{"compound": "Y2Ge9", "space_group": "Pmmn, #59", "method": "DFT (r2SCAN)", "enthalpy of formation [eV atom⁻¹]": -0.3}
{"compound": "Tl2AlF5", "space_group": "Cmcm, #63", "method": "DFT (r2SCAN)", "enthalpy of formation [eV atom⁻¹]": -2.9}
{"compound": "V2PtGe", "space_group": "P4/mmm, #123", "method": "DFT (r2SCAN)", "mean Bader basin volume V_Bader of V [Å³]": 10.7, "mean Bader basin volume V_Bader of Pt [Å³]": 20.5, "mean Bader basin volume V_Bader of Ge [Å³]": 15.5}
{"compound": "La2Ag5Zn12", "space_group": "R-3m, #166", "method": "DFT (r2SCAN)", "real part of the dielectric function at 633 nm": -10, "ε_2 at 633 nm": 20}